C40 TaGe2 by DFT-r2SCAN => net moment per formula unit 0.00 μB
LaRhSn [P-62m, No. 189] by r²SCAN+rVV10 => total magnetic moment per formula unit 0.00 μB
MgGa [P42/mnm, No. 136] by DFT-r2SCAN => total magnetic moment 0.00 μB per formula unit
Ba5TlGe2 [I4/mcm, No. 140] by DFT-r2SCAN => net moment 0.84 μB/formula unit
Mn3Fe3Pb2 [P-6m2] by DFT-PBEsol (remark: another spin order may be lower) => net magnetic moment 11.38 μB per formula unit
Nd2Mn3CuGe4 [P-4m2, No. 115] by DFT-r2SCAN (remark: 4f moments left out) => magnetic moment per formula unit 0.00 μB
CaCu2Ga8 [I4/mmm, No. 139] by DFT-r2SCAN => total magnetic moment per formula unit 0.00 Bohr magnetons
RuNi2Cu5 [C2/m] by AM05 (remark: doubtful: the smearing may have much effect on the result; another spin order may be lower) => magnetic moment 0.76 μB per formula unit
Mg3VO4 [P2/c, No. 13] by r²SCAN+U => magnetic moment 0.00 μB/formula unit
SrEuMg2Bi4 [Cmcm, No. 63] by WC (remark: another spin order may be lower) => total spin moment per formula unit 6.81 μB
Th3Ge2 [P4/mbm, No. 127] by DFT-r2SCAN => net magnetic moment 0.00 μB per formula unit
Cu8Ir(BC2N2)(BC4N4)7(CN)N [P1] by DFT-r2SCAN (remark: the magnetic order is undecided) => magnetic moment 1.00 μB/formula unit
wurtsalt ZnZrN2 by DFT-r2SCAN => magnetic moment 0.00 μB per formula unit
Pb5Fe2O7Cl2 [I4/mmm, No. 139] by DFT-r2SCAN => magnetic moment 0.00 μB/formula unit
HgCdTe2 [P-4m2, No. 115] by DFT-r2SCAN => total spin moment 0.00 μB per formula unit
BaNiO2 [Cmcm, No. 63] by DFT-r2SCAN => magnetic moment 0.00 μB/formula unit